Calculated properties

Formula & Space group & Method & Elastic constant (C11) [GPa] & Elastic constant (C12) [GPa] & Elastic constant (C13) [GPa] & Elastic constant (C22) [GPa] & Elastic constant (C23) [GPa] & Elastic constant (C33) [GPa] \\
\hline
orthorhombic barium erbium cobalt oxide BaEr2CoO5 & Immm, #71 & r²SCAN+U & 297 & 55.4 & 119 & 297 & 74.2 & 253 \\